DFT results

Crystal, Symmetry, Case, Method, Remark, Result
iron platinum tin oxide (FePtSnO6), "P4_2nm, No. 102", -, r²SCAN+U, -, DOS at the Fermi level (SOC included) 0.24 per eV per atom
CaNb2O3(PO4)2, C2/c, -, r²SCAN, without LO-TO splitting, maximum zone-center phonon frequency (no LO-TO splitting) 1179 cm⁻¹
Co3Ga2Al, P4/mmm, "(110) surface, ending in Co3Ga2Al over Co3Ga2Al", r²SCAN, -, local magnetic moment of the topmost Co atoms 1.31 Bohr magnetons
InGa4Sb5, I-4m2, -, r²SCAN+SOC, -, E_f -0.22 eV atom⁻¹
Rb2FeIF6, "I4/mmm, No. 139", -, r²SCAN+U, -, fluorine 2p occupation number per atom 5.7; occupied F 2p band center relative to the valence band maximum -3.51 eV
intermetallic NbAg2, "P6/mmm, No. 191", +1.12% shear strain between [0001] and [1-100], r²SCAN, -, average DOS within approximately ±0.2 eV of the Fermi level 0.287 states/eV per atom; Fermi-surface average of v_F 5.173 10⁵ m/s; strain energy per atom 0.253 meV/atom; shear stress σ_s 0.425 GPa
ScZr2Ru3, P4/mmm, -, r²SCAN, -, imaginary part of the dielectric constant due to interband transitions at 0.5 eV 29; imaginary part of the dielectric constant due to interband transitions at 0.75 eV 18; imaginary part of the dielectric constant due to interband transitions at 1 eV 10; imaginary part of the dielectric constant due to interband transitions at 1.25 eV 18; imaginary part of the dielectric constant due to interband transitions at 1.5 eV 25; imaginary part of the dielectric constant due to interband transitions at 2 eV 21
V2FeCoIr2Al2, "P-4m2, No. 115", -, r²SCAN, -, imaginary part of the dielectric constant due to interband transitions at 3 eV 23; imaginary part of the dielectric constant due to interband transitions at 5 eV 10
intermetallic Cr2CoIr, "I4/mmm, No. 139", -, r²SCAN, -, "unscreened intraband plasma energy 3.88 eV; lowest plasmon energy 11.70 eV; solar energy absorption of an opaque layer 36 %; T_lum (film thickness 10 nm) 13 %; mean ε2 over 800–2500 nm (interband only, no Drude term) 55"
intermetallic Sc3Co2Sn4, "C2/m, No. 12", -, r²SCAN, -, tin 5p occupation number per atom 3.1; occupied Sn 5p band center relative to the Fermi level -3.03 eV
PbFCl-type NdOCl, -, substitutional sulfur on the chlorine site, r²SCAN with HSE06 band edges, further charges may be stable; 4f levels left out, transition level ε(+3/+1) measured from the VBM 1.55 eV; transition level ε(+3/+1) measured down from the CBM 4.52 eV
pyrochlore Sn2Ta2O7, -, -, r²SCAN with spin–orbit coupling, "The undoped crystal's own electrons and holes change the coefficient by 10 μV/K or more up to 10¹⁸ per cm³ at 900 K, and the second set's often at heavier doping and lower temperature too. Those values hang on the gap, and on giving electrons and holes the same relaxation time. r2SCAN usually makes a gap too narrow. HSE06 gives these bands a gap of 2.27 eV; The holes are so heavy that they may hop rather than move in bands, which the calculation assumes", intrinsic S at 900 K -655 uV/K
CaBiO3, R3, "Sn substituting for Bi (site 1 of 2), 1 in 6", MS1, -, total magnetic moment per cell 1 Bohr magnetons; largest local magnetic moment (spin contribution) 0.157 Bohr magnetons
lanthanum ruthenium germanide (La5RuGe2), "Pbam, No. 55", -, r²SCAN, -, wavelength of the dip in R(λ) 480 nm; dip reflectance 48 %
X2-Lu2SiO5, C2/c, -, r²SCAN, -, F_vib(50 K) 75 meV/atom; F_vib(100 K) 73 meV/atom; F_vib(200 K) 64 meV/atom; F_vib(298 K) 47 meV/atom; F_vib(600 K) -38 meV/atom; F_vib(1000 K) -205 meV/atom
PdIn, P6/mmm, "neutral Pd interstitial, 36-atom cell", PBEsol, -, average DOS within approximately ±0.4 eV of the Fermi level 0.386 states/eV per atom
intermetallic Sr2Zn3Sn5, "Ibam, No. 72", -, r²SCAN, -, density of states at the Fermi energy 0.27 per eV per atom
rubidium lutetium iron sulfide (RbLuFeS3), "P2_1/m, No. 11", -, r²SCAN+rVV10, -, principal component of the electric field gradient at the rubidium site -3.87 ×10²¹ V/m²; Rb-site field-gradient asymmetry parameter 0.56; magnitude of C_Q(Rb) 12.5 MHz; highest-frequency Rb NQR line 6.56 MHz; principal component of the electric field gradient at the lutetium site 7.27 ×10²¹ V/m²; Lu-site field-gradient asymmetry parameter 0.31
Cmmm Nb5B6(010) on R-3m La2GeI2(0001), -, -, r²SCAN+rVV10 with HSE06 band edges, this method failed a lab check: a barrier's change between two metals on one substrate, n-SBH -0.09 eV; p-SBH 0.73 eV
ZnGa3ON3, P1, interstitial H, r²SCAN with HSE06 band edges, -, donor ionization energy (+1/0) 0.03 eV
Ag2HgGeS2Te2, "C2, No. 5", -1.5% uniaxial strain along [010], MACE-MPA-0 (machine-learned potential), -, minimum optical phonon frequency ω_min at the Γ point (imaginary modes negative) 23.56 cm⁻¹
intermetallic Zr7Ta, "Fm-3m, No. 225", -, r²SCAN, -, imaginary part of the dielectric constant due to interband transitions at 3 eV 16; imaginary part of the dielectric constant due to interband transitions at 5 eV 7.9
potassium lithium copper iodide (KLi2CuI4), "I-42m, No. 121", -, HSE06, -, calculated E_g^dir 4.08 eV; calculated band gap in the presence of spin-orbit coupling 3.86 eV; calculated minimum direct band gap with spin-orbit coupling 3.86 eV
francium chromium telluride (FrCr5Te8), "C2/m, No. 12", -, r²SCAN+rVV10, -, average Bader volume of Fr 40.1 Å³; average Bader volume of Cr 12.3 Å³; average Bader volume of Te 35.8 Å³